Computed values

Rb2NaTmCl6 (space group Fm-3m)
functional: r2SCAN+rVV10
energy of formation: -2.49 eV per atom

SrNi2In2, (001) film, ca. 10 Å thick, in the ordered crystal's own setting, outermost In sites occupied by Sn
functional: r2SCAN
work function: 4.53 eV

Al3BC3 (space group P63/mmc)
functional: HSE06
computed band gap: 2.63 eV

Fm-3m Au(111) on F-43m SiC(110)
functional: r2SCAN+rVV10 with HSE06 band edges
remark: this method failed a lab check: a barrier's change between two metals on one substrate
electron barrier: 0.59 eV
hole barrier: 1.63 eV
measured: Au on SiC (4H): Schottky barrier for electrons 1.73 eV (highest reported value), Schottky barrier for holes 1.49 eV ((0001) face, p-type, C-V)

NiAs-type cobalt monoantimonide, point defect Sn(Sb), on 1 of 16 sublattice sites
functional: PBEsol
substitution energy: 0.13 eV

Zr3N4 (space group Pnma)
functional: r2SCAN with independent particles and HSE06's gap, at long wavelengths
long-wave birefringence by independent particles: 0.143
long-wave refractive index by independent particles: 2.96
measured: Zr3N4 (phase not stated): refractive index 3.2

Cs2PbHgO4 (space group C2)
functional: r2SCAN
volume: 22.0 Å³ per atom

diamond (carbon), point defect Ni(i), growth conditions most conducive to defect formation
functional: r2SCAN with HSE06 band edges
remark: further charges may be stable
formation energy with Fermi level at valence band top (charge +2): 13.93 eV
formation energy with Fermi level at valence band top (charge +1): 13.72 eV

PaZrTc2 (space group P21/m)
functional: r2SCAN
energy of formation: -0.26 eV per atom

cubic CdTe (111)B/rhombohedral MoS2 (0001) heterostructure
functional: r2SCAN+rVV10 with HSE06 band edges
valence offset (film less substrate): 0.62 eV
conduction offset (film less substrate): 0.50 eV

Nd5Mg41 (space group I4/m)
functional: r2SCAN
mean Bader charge (Nd): 1.00 e
mean Bader charge (Mg): -0.05 e

Bi2IrSe4Cl (space group C2/m)
functional: r2SCAN+rVV10
quadrupole coupling size (Cl): 14.8 MHz
highest NQR line (Cl): 7.90 MHz

amorphous silicon strontium lanthanum oxide (Sr/(Si+Sr+La) = 0.34, La/(Si+Sr+La) = 0.28)
functional: HSE06
remark: a learned potential made the glass
computed gap with tail states: 5.265 eV

Pb17PdTi6O36 (space group Cm)
functional: r2SCAN+rVV10
volume: 15.1 Å³ per atom

IrAl3 (space group P63/mmc), Co substituting for Ir, 12.5% Co
functional: r2SCAN
lattice constant a: 4.251 Å
lattice constant c: 7.725 Å
mean distance from the doped site to its 11 nearest neighbours: 2.609 Å
change in volume per atom: -1.165 %

Sr3CaSb2 (space group Immm)
functional: HSE06
computed band gap: 0.29 eV